C8H8Cl2CuN4O8 (C2/c, No. 15) | r2SCAN+rVV10 | E_above_hull: 748 meV/atom | cohesive energy per atom: 4.23 eV/atom | mass density: 2.20 g/cm^3